monoclinic CaTeO3 (P2_1) by r2SCAN => root-mean-square displacement of oxygen atoms along a at 298 K 0.147 Å, root mean square displacement (RMSD) of O along the crystallographic b axis at 298 K 0.119 Å, rms displacement of O along c at 298 K 0.120 Å
trigonal RhMnSrO6 (P312) by r2SCAN => rms displacement of O along c at 298 K 0.100 Å, square root of the mean-square displacement (MSD) of O along an axis normal to c at 298 K 0.088 Å
tetragonal AlAg2BO4 (I-4) by r2SCAN => rms displacement of Ag along c at 298 K 0.125 Å, square root of the mean-square displacement (MSD) of Ag along an axis normal to c at 298 K 0.104 Å, rms displacement of Al along c at 298 K 0.073 Å, square root of the mean-square displacement (MSD) of Al along an axis normal to c at 298 K 0.070 Å, rms displacement of B along c at 298 K 0.078 Å, square root of the mean-square displacement (MSD) of B along an axis normal to c at 298 K 0.074 Å
Li2RuF6 (P42/mnm) by r2SCAN => rms displacement of Li along c at 298 K 0.114 Å, square root of the mean-square displacement (MSD) of Li along an axis normal to c at 298 K 0.129 Å, rms displacement of Ru along c at 298 K 0.075 Å, square root of the mean-square displacement (MSD) of Ru along an axis normal to c at 298 K 0.077 Å, rms displacement of F along c at 298 K 0.101 Å, square root of the mean-square displacement (MSD) of F along an axis normal to c at 298 K 0.113 Å
AgNiAuF6 (P-31c) by r2SCAN+U => rms displacement of Ag along c at 298 K 0.109 Å, square root of the mean-square displacement (MSD) of Ag along an axis normal to c at 298 K 0.119 Å, rms displacement of Ni along c at 298 K 0.130 Å, square root of the mean-square displacement (MSD) of Ni along an axis normal to c at 298 K 0.103 Å, rms displacement of Au along c at 298 K 0.130 Å, square root of the mean-square displacement (MSD) of Au along an axis normal to c at 298 K 0.100 Å
foordite (Nb2SnO6) by r2SCAN => root-mean-square displacement of tin atoms along a at 298 K 0.100 Å, root mean square displacement (RMSD) of Sn along the crystallographic b axis at 298 K 0.078 Å, rms displacement of Sn along c at 298 K 0.113 Å, root-mean-square displacement of niobium atoms along a at 298 K 0.064 Å, root mean square displacement (RMSD) of Nb along the crystallographic b axis at 298 K 0.063 Å, rms displacement of Nb along c at 298 K 0.063 Å
rhombohedral MoY3O6 (R-3) by r2SCAN+U => rms displacement of Y along c at 298 K 0.067 Å, square root of the mean-square displacement (MSD) of Y along an axis normal to c at 298 K 0.063 Å, rms displacement of Mo along c at 298 K 0.062 Å, square root of the mean-square displacement (MSD) of Mo along an axis normal to c at 298 K 0.058 Å, rms displacement of O along c at 298 K 0.082 Å, square root of the mean-square displacement (MSD) of O along an axis normal to c at 298 K 0.075 Å
orthorhombic Ni2MgP (Pnma) by r2SCAN => root-mean-square displacement of magnesium atoms along a at 298 K 0.084 Å, root mean square displacement (RMSD) of Mg along the crystallographic b axis at 298 K 0.099 Å, rms displacement of Mg along c at 298 K 0.083 Å, root-mean-square displacement of nickel atoms along a at 298 K 0.081 Å, root mean square displacement (RMSD) of Ni along the crystallographic b axis at 298 K 0.066 Å, rms displacement of Ni along c at 298 K 0.089 Å
tetragonal Mo2Y2O7 (I4_1/a) by r2SCAN+U => rms displacement of Y along c at 298 K 0.083 Å, square root of the mean-square displacement (MSD) of Y along an axis normal to c at 298 K 0.082 Å, rms displacement of Mo along c at 298 K 0.054 Å, square root of the mean-square displacement (MSD) of Mo along an axis normal to c at 298 K 0.055 Å, rms displacement of O along c at 298 K 0.079 Å, square root of the mean-square displacement (MSD) of O along an axis normal to c at 298 K 0.079 Å
monoclinic ZnC2O4 (P2_1/c) by r2SCAN => root-mean-square displacement of zinc atoms along a at 298 K 0.073 Å, root mean square displacement (RMSD) of Zn along the crystallographic b axis at 298 K 0.136 Å, rms displacement of Zn along c at 298 K 0.140 Å, root-mean-square displacement of carbon atoms along a at 298 K 0.072 Å, root mean square displacement (RMSD) of C along the crystallographic b axis at 298 K 0.094 Å, rms displacement of C along c at 298 K 0.092 Å
orthorhombic UBaO4 (Pbcm) by r2SCAN => root-mean-square displacement of barium atoms along a at 298 K 0.094 Å, root mean square displacement (RMSD) of Ba along the crystallographic b axis at 298 K 0.091 Å, rms displacement of Ba along c at 298 K 0.093 Å, root-mean-square displacement of uranium atoms along a at 298 K 0.069 Å, root mean square displacement (RMSD) of U along the crystallographic b axis at 298 K 0.063 Å, rms displacement of U along c at 298 K 0.060 Å
orthorhombic PdCa2O4 (Pbam) by r2SCAN => root-mean-square displacement of calcium atoms along a at 298 K 0.072 Å, root mean square displacement (RMSD) of Ca along the crystallographic b axis at 298 K 0.088 Å, rms displacement of Ca along c at 298 K 0.065 Å, root-mean-square displacement of palladium atoms along a at 298 K 0.058 Å, root mean square displacement (RMSD) of Pd along the crystallographic b axis at 298 K 0.057 Å, rms displacement of Pd along c at 298 K 0.051 Å